Tl3ZnBr5 in I4/mcm, tetragonal / r2SCAN+rVV10 / ΔE(VB1–VB2): 0.00 eV
RbHClF in Ima2, orthorhombic / r²SCAN / ΔE(VB1–VB2): 0.06 eV
ZrNiPb in F-43m / r²SCAN / ΔE(VB1–VB2): 0.00 eV
RbNaTl2Br4 in P2/m / r2SCAN+rVV10 / ΔE(VB1–VB2): 0.51 eV
ordered Cd0.5Zn0.5Te0.5Se0.5 in R3m, rhombohedral / r2SCAN+rVV10 / ΔE(VB1–VB2): 0.00 eV
defect chalcopyrite cadmium indium telluride / r2SCAN+rVV10 / ΔE(VB1–VB2): 0.00 eV
CHN5O3 in Cc, monoclinic / r2SCAN+rVV10 / ΔE(VB1–VB2): 0.00 eV
La2ZnSe4 in P21/m, monoclinic / r2SCAN+rVV10 / ΔE(VB1–VB2): 0.28 eV
CaAcSnN3 in Pmmn / r²SCAN / ΔE(VB1–VB2): 0.04 eV
Na2TlCl3 in Pmc21, orthorhombic / r2SCAN+rVV10 / ΔE(VB1–VB2): 0.51 eV
Ba2BiScS5 in Cmc21 / r2SCAN+rVV10 / ΔE(VB1–VB2): 0.73 eV
CeBr2Cl2 in P2/c, monoclinic / r2SCAN+rVV10 / ΔE(VB1–VB2): 0.00 eV
C14H12N2O5 in P-1 / r2SCAN+rVV10 / ΔE(VB1–VB2): 0.10 eV
Cs2CeAg2S4 in C2/m, monoclinic / r2SCAN+rVV10 / ΔE(VB1–VB2): 0.17 eV
Sr2HgSbAs in Cmc21, orthorhombic / r2SCAN+rVV10 / ΔE(VB1–VB2): 0.00 eV
K3MnCrO8 in R3m, rhombohedral / r²SCAN / ΔE(VB1–VB2): 0.03 eV